formula	space group	method	result
K3TiCl6	R-3	r2SCAN	cell volume (hexagonal axes, 30 atoms) 881.3 Å³
PdCuSn2 intermetallic	P-3m1, no. 164	SevenNet-0 (machine-learned potential)	unit-cell volume 240.3 Å³; number of atoms in the cell 12